Calculated properties

We ran GGA-PBEsol on tetragonal HfTa₂Nb₂N₅ (I4mm, No. 107) and found that its unit-cell volume is 214.1 Å³ and its number of formula units Z is 2.
We ran Stillinger-Weber (force field) on CdHgS2 (Cm) and found that its unit cell volume is 599.6 Å³, its number of formula units Z is 6 and its volume per atom is 24.98 Å³.
We ran rVV10 on monoclinic Pt₄S₃Se₅ (Cm, No. 8) and found that its unit cell volume is 498.6 Å³ and its number of formula units Z is 2.
We ran r²SCAN on MgCdZn6O8 (Cm) and found that its conventional cell volume is 396.2 Å³, its number of formula units Z is 2 and its volume per atom is 12.38 Å³.
We ran r2SCAN+U on tetragonal CaMg₁₄MnO₁₆ (P4/mmm, No. 123) and found that its volume of the conventional unit cell is 311.7 Å³ and its number of formula units Z is 1.
We ran GFN1-xTB (tight binding) on hexagonal B₄N₃P (P6̄m2, No. 187) (remark: doubtful: it relaxed to a cell whose proportions differ from the given one's by over 8%) and found that its unit cell volume (Z = 1) is 83.98 Å³.
We ran WC on trigonal InAl₂P₃ (P3m1, No. 156) and found that its cell volume (6 atoms) is 132.9 Å³ and its volume per atom is 22.15 Å³.
When orthorhombic HfGe₂ (hafnium digermanide) (Fddd, No. 70) is calculated with r²SCAN, the conventional cell volume (Z = 8) is 422.0 Å³ and the volume per atom is 17.58 Å³.
We ran r²SCAN on tetragonal WPt₄Ir₃ (I4/mmm, No. 139) and found that its volume of the conventional unit cell (Z = 2) is 238.4 Å³.
When tetragonal Y₃Si₂ (P4/mbm, No. 127) is calculated with r2SCAN+SOC, the cell volume (10 atoms) is 238.6 Å³.
When cubic caesium calcium bromide is calculated with PET-OMat-S (machine-learned potential), the volume of the conventional unit cell is 192.2 Å³ and the number of atoms in the cell is 5.
We ran r2SCAN+U on orthorhombic CuCoO(PO₄) (Imma, No. 74) and found that its unit cell volume is 343.4 Å³ and its number of atoms in the cell is 32.
We ran EAM (force field) on WTi5 (R32) and found that its unit cell volume (hexagonal axes, 18 atoms) is 319.3 Å³ and its volume per atom is 17.74 Å³.
We ran PET-OMat-S (machine-learned potential) on orthorhombic BaMg₂Se₃ (Immm, No. 71) and found that its volume of the conventional unit cell is 324.9 Å³, its number of formula units Z is 2 and its volume per atom is 27.08 Å³.
We ran LDA on orthorhombic Ca₃SiO (Imma, No. 74) and found that its unit cell volume (20 atoms) is 391.3 Å³.
We ran HSE on trigonal Cs₂ZrF₆ (cesium hexafluorozirconate) (P3̄m1, No. 164) and found that its cell volume V (9 atoms) is 185.1 Å³.